DFT results

Ba₄LiO₁₂Sb₃ in Im-3m by DFT-PBE -> magnetic moment 0.00 μB/formula unit
ScAu4 in I4/m by DFT-PBE -> magnetic moment 0.00 μB/formula unit
VO(BO3) in R3m by r2SCAN+U -> magnetic moment 0.00 μB/formula unit
FrCrTe2 in R-3m by MS2 (remark: another spin order may be lower) -> magnetic moment 3.00 μB/formula unit